Calculated properties

Task: estimate the r2SCAN+rVV10 result for MgThSe3 in Pnma.
Answer: density ρ 6.75 g/cc, decomposition energy (negative if stable) 25 meV/atom and E_coh 5.05 eV per atom

Task: estimate the DFT-PBE result for TmTe3 in Cmcm.
Answer: density ρ 7.32 g/cc, decomposition energy (negative if stable) 4 meV/atom and DOS at the Fermi level 0.262 per eV per atom

Q: What does r2SCAN+rVV10 give for Fe2Ga2S5 in R-3m?
A: The density ρ is 4.01 g/cc and the E_coh is 4.12 eV per atom.

Task: estimate the r2SCAN+rVV10 result for metacinnabar (HgS).
Answer: density ρ 7.54 g/cc, E_coh 2.11 eV per atom and DOS at the Fermi level 0.004 per eV per atom
In experiments on it, the density is 7730 kg/m³ (β, 298 K) and the cohesive energy is 95 kcal/mol (four-coordinate structure).